Fe14IrGa (Cmmm) by DFT (r2SCAN) -> mean Bader charge (Fe) 0.09 e, mean Bader charge (Ir) -1.24 e, mean Bader charge (Ga) -0.02 e
Cs2V5O13 (I4mm) by r2SCAN+U shifted to the HSE06 gap -> calculated onset above band gap 0.03 eV, onset of direct absorption at 10 per μm 2.75 eV, direct absorption at 589 nm 0.00 per μm, efficiency of an ideal solar cell 0.5 μm thick by direct absorption 9.1 %
F-terminated diamond(100) with a ScSi overlayer by r2SCAN with HSE06 band edges (remark: this method failed its lab check) -> electron barrier 0.33 eV, hole barrier 4.96 eV
tetragonal SnO2(110)/tetragonal BaTe3(100) interface by r2SCAN+rVV10 with HSE06 band edges -> valence offset (film less substrate) -2.27 eV, conduction offset (film less substrate) -0.80 eV
ordered CaHf0.5Zr0.5O3 (P2_1/c) by DFT (r2SCAN) -> energy of formation -3.6 eV/atom
SrBiO3 (C2/m), valence-band holes by HSE06 + SOC -> highest power factor over relaxation time (300 K) 23 ×10¹⁰ W/(m K² s), highest power factor over relaxation time (600 K) 47 ×10¹⁰ W/(m K² s), highest power factor over relaxation time (900 K) 66 ×10¹⁰ W/(m K² s)
WMo4Si3 (I4/mcm) by DFT (r2SCAN) -> calculated band gap 0.0 eV
Li4Fe3V3Sb2O16 (P1) by r2SCAN+U -> volume 10 Å³/atom
K2UI5 (Pnma) by r2SCAN+U -> effective density of valence states at 300 K 1.2e+21 per cm³, distance to the next valence band of its spin 0.00 eV, distance to the valence top of the other spin 1.17 eV
MgCr3(SO4)6 (R3) by r2SCAN+U -> shear modulus 42.3 GPa, Young's modulus 101 GPa, Poisson ratio 0.20, density 2.96 g/cm³, hydrostatic bulk modulus 55.4 GPa, universal anisotropy index 0.41
Mg3Pt4Ga4 (Immm) by DFT (r2SCAN) -> colour CIELAB (L*) 83, colour CIELAB (a*) 0.00, colour CIELAB (b*) 7, colour CIELAB (C*) 7
AgCd2(BO3)2 (P-1) by DFT (r2SCAN) -> energy of formation -1.7 eV/atom
La2Ti2O7 (C2/m) by DFT (r2SCAN) -> electrons per atom (filled shells, O 2p) 4.8, band centre from the valence band top (filled shells, O 2p) -1.51 eV
Bi4In9Ga3S24 (Pm) by r2SCAN+rVV10 -> hole density of states mass 5.0 m_e, effective density of valence states at 300 K 2.8e+20 per cm³, distance to the next valence band 0.02 eV
Ba4SrO4 (I4mm) by r2SCAN, from the optical spectrum -> plasma energy of the free electrons 2.28 eV
Gd3Ni19B10 (C2/m) by DFT (r2SCAN) -> electrons per atom (filled shells, Gd 5d) 2.3, band centre from the Fermi level (filled shells, Gd 5d) -3.56 eV, electrons per atom (filled shells, Gd 4f) 7.1, band centre from the Fermi level (filled shells, Gd 4f) -4.80 eV, electrons per atom (filled shells, Ni 3d) 8.8, band centre from the Fermi level (filled shells, Ni 3d) -2.44 eV
Cu2Se3 (P2/m) by r2SCAN+rVV10 -> net moment 0.0 μB/atom
La2IrGa7 (P-4m2) by DFT (r2SCAN) -> states at Fermi level with spin-orbit coupling 0.38 per eV per atom
MgZrMn4 (F-43m) by DFT (r2SCAN) -> net moment 0.0 μB/atom
CoO2 (Pnnm) by r2SCAN+U -> absorption of a small sphere in water (400 to 700 nm) 11 μm²/μm³, absorption of a small sphere in water (700 to 1350 nm) 5.2 μm²/μm³
Hf3In (I4/mmm) by DFT (r2SCAN) -> shear modulus 64.1 GPa, Young's modulus 161 GPa, Poisson ratio 0.26, density 12.4 g/cm³, hydrostatic bulk modulus 110 GPa, universal anisotropy index 0.57
SrCuBi (P-6m2) by PET-MAD-S 1.6 (machine-learned potential) -> volume 28 Å³/atom
Sc4BBi2 (I4/mmm) by DFT (r2SCAN) -> interband ε2 (3 eV) 16, interband ε2 (5 eV) 8.7
C20H28CuNa2O26 (C2/m) by r2SCAN+rVV10 shifted to the HSE06 gap -> refractive index at 589 nm (at 25° from a) 1.44, refractive index at 589 nm (at 38° from c) 1.71, refractive index at 589 nm (along b) 1.74